At the DFT (r2SCAN) level, Y4GaSe3 (Pm-3m, cubic) shows a reflectance (450 nm) of 35 %, a reflectance (550 nm) of 30 %, a reflectance (633 nm) of 41 % and a reflectance (650 nm) of 43 %. According to r²SCAN + SOC, YZnInSe3 (Cmcm, orthorhombic) has a undoped Seebeck coefficient (a, 900 K) of -253 μV/K, a undoped Seebeck coefficient (b, 900 K) of -143 μV/K and a undoped Seebeck coefficient (c, 900 K) of 596 μV/K. At the r²SCAN+rVV10 level, BaSrCa2Te4 (P2/m, monoclinic) shows an elastic constant (C44) of 31.0 GPa, an elastic constant (C55) of 31.1 GPa, an elastic constant (C66) of 23.2 GPa, an elastic constant (C15) of -10.0 GPa, an elastic constant (C25) of 10.1 GPa and an elastic constant (C35) of 0.1 GPa. According to DFT (r2SCAN), BaFe2IrO6(O2) (P-1, triclinic) has an energy above hull of 151 meV/atom, a cohesive energy of 4.83 eV/atom, a density of 6.18 g/cm³ and a formation energy with spin-orbit coupling of -1.403 eV/atom. At the DFT (LDA) level, TaNbPt2 (C2/m, monoclinic) ((001)-plane biaxial strain: +2.4%, cell clamped out of plane) shows a density of states within about 0.2 eV of the Fermi level of 0.883 states/eV per atom. According to PBEsol+D3, NaMgHgSb (F-43m) has a formation energy of -0.38 eV per atom. At the r²SCAN+rVV10 level, the (10-14) surface plane of Sc2SbTe (R-3m, rhombohedral) shows a surface energy of 0.65 J/m². According to r²SCAN+rVV10, Ta4MoOSe9 (R3m, rhombohedral) has a site moments (O) of -0.10 μB. At the HSE06+BSE level, C6H5N3OS (P2_1, monoclinic) (external pressure of 2 GPa) shows a binding energy of the lowest direct exciton of 2.121 eV and an energy of the lowest bright exciton of 2.559 eV. At the r²SCAN+rVV10 level, a CsCl-type VTc (111)/rhombohedral MoS2 (0001) junction shows a shortest distance across of 2.29 Å and an interface dipole of -0.800 eV. According to DFT (r2SCAN), hexagonal BaTcO3 (remark: without LO-TO splitting) has a highest zone-center phonon of 740 cm⁻¹. At the r²SCAN+D3(BJ) level, TaSeS (R-3m, rhombohedral) (m/n superlattice, m = 2, n = 2) shows a density of 7.671 g/cm³, a mean distance to the nearest neighbour of 2.529 Å, a lattice constant a of 3.423 Å, a lattice constant c of 37.38 Å, a mean distance from Se to its 3 nearest neighbours of 2.580 Å and a mean distance from S to its 3 nearest neighbours of 2.477 Å. According to r²SCAN+rVV10, InPuSnBr6 (P-31c, trigonal) has a site moments (Pu) of 4.81 μB. According to DFT (r2SCAN), Ca3AgAu2 (P4/mmm, tetragonal) has a states at the Fermi level of 0.72 per eV per atom. According to DFT (r2SCAN), a substitutional Mg impurity at the Al site complexed with a substitutional Mg impurity at the Al site in theta-Al2O3 has a transition level above valence band (0/-1) of 0.20 eV and a transition level above valence band (-1/-2) of 0.66 eV. According to r²SCAN+rVV10 shifted to the HSE06 gap, SrCI (C2/m, monoclinic) has a refractive index at 589 nm (at 33° from a) of 1.89, a refractive index at 589 nm (at 34° from c) of 1.93 and a refractive index at 589 nm (along b) of 2.03.